First-principles data

Crystal, Symmetry, System, Method, Remark, Result
cubic Ba12Ag6Ga, "Im-3, cubic", -, DFT-r2SCAN, -, mean Bader charge on barium atoms 0.87 e; mean Bader charge on silver atoms -1.24 e; mean Bader charge on gallium atoms -2.16 e
tetragonal Ba2Pt4Ge3Bi, "P-4m2, tetragonal", -, DFT-r2SCAN, -, "optical dielectric constant (real part, 633 nm) -3.1; imaginary part of the relative permittivity at 633 nm 21"
monoclinic LiAc2PtO6, "P2_1/c, monoclinic", -, DFT-r2SCAN, -, maximum ρλ over the transport axes 52.2 ×10⁻¹⁶ Ω m²; spin polarisation of the current -100 %
orthorhombic InGa2As3, "Pmm2, orthorhombic", -, DFT-r2SCAN, -, lowest ω_opt(Γ) (< 0 if imaginary) 48.64 cm-1; Tr(κL)/3 at 300 K 18.46 W/mK; average κL at 300 K (isotopically pure) 18.60 W/mK
monoclinic BaHfSn2O7, "C2, monoclinic", -, SG4, -, computed VBM–CBM gap 2.14 eV
orthorhombic Ca2AgZn3Sn4, "C222, orthorhombic", "germanium replacing tin (site 2 of 3), 1 out of 12", DFT-r2SCAN, -, average DOS within approximately ±0.4 eV of the Fermi level 0.238 states/eV per atom
SrLaAgTe3, Cmcm, -, r²SCAN+rVV10, -, axial strain εa (%) at a volume strain of 1% 0.26; Δb/b (%) per 1% ΔV/V 0.36; % change in c per 1% change in cell volume 0.38
orthorhombic ordered Hg0.25Zn0.75Se, "Pmn2_1, orthorhombic", selenium-on-mercury antisite defect, DFT-HSE06, further charges may be stable, transition level ε(0/1+) measured from the VBM 0.27 eV; transition level ε(0/1+) measured down from the CBM 1.42 eV; transition level ε(2-/0) measured from the VBM 1.56 eV; transition level ε(2-/0) measured down from the CBM 0.13 eV
triclinic C4H13GaN2, "P-1, triclinic", -, DFT-HSE06, -, computed VBM–CBM gap 5.45 eV
tetragonal MnCo2AuN, "P4/mmm, tetragonal", -, optPBE-vdW, -, lowest ω_opt(Γ) (< 0 if imaginary) 130.1 cm-1
tetragonal YPaO4, "I4_1/amd, tetragonal", (112) surface plane, the study of adsorption in HSE06 (starting from r²SCAN's structures), -, CO adsorption energy (HSE06) -0.20 eV
cubic Li2AgIn, "F-43m, cubic", -, DFT-r2SCAN, -, shear modulus of elasticity 20.9 GPa; Young modulus 54.8 GPa; Poisson coefficient 0.31; crystal density 5.61 g/cm3; K 48.6 GPa; universal elastic anisotropy (AU) 3.9
Zr4N, Cmce, -, DFT-r2SCAN, -, main component Vzz of the EFG tensor at N 0.34 ×10²¹ V/m²; (Vxx − Vyy)/Vzz at the N site 0.41; N quadrupolar coupling constant CQ (absolute value) 0.166 MHz; highest N NQR frequency 0.142 MHz
trigonal Ba3CaPt2O9, "P-3m1, trigonal", -, DFT-r2SCAN, -, shear modulus of elasticity 68.6 GPa; Young modulus 176 GPa; Poisson coefficient 0.28; crystal density 7.71 g/cm3; K 134 GPa; universal elastic anisotropy (AU) 0.05
chalcopyrite MgSnP2, -, "oxygen replacing phosphorus, under the most favorable growth conditions for the defect", r²SCAN with HSE06 band edges, -, formation energy at the VBM for charge state +1 2.00 eV; formation energy at the VBM for charge state 0 2.70 eV; formation energy at the VBM for charge state -1 3.92 eV
monoclinic Hf3TaNb2C6, "C2/m, monoclinic", "(010) surface plane, film thickness 14.4 Å", rev-vdW-DF2, -, E_vac − EF 3.93 eV
tetragonal Sc3CrPd12, "P4/mmm, tetragonal", -, DFT-r2SCAN, -, E_form -0.68 eV atom⁻¹
a-(In2O3)0.835(MgO)0.165, -, -, r²SCAN with HSE06's shift, a learned potential made the glass, n at 633 nm 2.132
tetragonal LiCaWF8, "I-4, tetragonal", -, r²SCAN+U, -, hole effective mass in the ab plane 17 m₀
rhombohedral AgAlS2, "R3m, rhombohedral", -, DFT-r2SCAN, has imaginary modes, min. phonon freq. (imag. as negative) -28 cm-1; max. phonon frequency 484 cm-1; frequency of the highest longitudinal optical (LO) mode at the Γ point 484 cm-1
monoclinic Ti6WAl3, "P2_1/m, monoclinic", -, DFT-r2SCAN, -, DOS at EF 0.62 per eV per atom
monoclinic Cs2Rb3InBr6, "C2/m, monoclinic", -, r²SCAN+rVV10, -, per-atom electron population of the occupied In(5p) states 0.8; per-atom electron population of the occupied Br(4p) states 5.7; occupied Br 4p band centre relative to the VBM -1.48 eV
tetragonal Sr2NbO4, "I4/mmm, tetragonal", -, DFT-r2SCAN, -, volume-specific absorption cross-section σ_abs/V of a small sphere in H₂O (400–700 nm) 4.0 μm²/μm³; volume-specific absorption cross-section σ_abs/V of a small sphere in H₂O (700–1350 nm) 27 μm²/μm³
β-Eu2SiO4, -, -, DFT-r2SCAN, -, mean Bader charge on europium atoms 1.59 e; mean Bader charge on silicon atoms 3.28 e; mean Bader charge on oxygen atoms -1.62 e
cubic SrMnO3, -, along: 1 0 0, DFT-r2SCAN, -, [100] ideal tensile strength 24.4 GPa; critical tensile strain εc at peak stress 20 %
MgSn2S3, I4/mmm, -, LDA (VWN), -, conduction-band effective mass 0.31 m₀
triclinic C16H9BCl4F2N2O, "P-1, triclinic", -, r²SCAN+rVV10, -, mean Bader charge on fluorine atoms -0.86 e
tetragonal AuSn3P2, "I4/mmm, tetragonal", -, DFT-r2SCAN, -, E_form -0.02 eV atom⁻¹
amorphous Ta93Ti7 oxide, -, -, r²SCAN+rVV10, a learned potential made the glass, "κ_min (Cahill-Pohl, 300 K) 0.75 W/mK; Cahill minimum lattice thermal conductivity κ_min at high temperature 0.80 W/mK; longitudinal wave velocity 3.92 km/s; transverse speed of sound 2.21 km/s"
La3AgSnS7, P63, at 300 K, DFT-r2SCAN, -, cubic anharmonic force as a percentage of the harmonic force at classical thermal displacements 18; four-phonon scattering as a percentage of all scattering of heat-carrying phonons 9; wave-like tunneling share of κL in percent 11
monoclinic CuNb13O33, "C2/m, monoclinic", "neutral oxygen vacancy defect, O-rich chemical potentials, position 4i, (x, y, z) = (0.03, 0, 0.62)", DFT-r2SCAN, -, defect formation energy (no ionic relaxation) 6.15 eV
tetragonal MnCoSn4, "I4/m, tetragonal", -, r²SCAN+SOC, -, orbital moment μL of Co for spins parallel to the c axis 0.047 μ_B; Co orbital moment for magnetization along the a axis 0.062 μ_B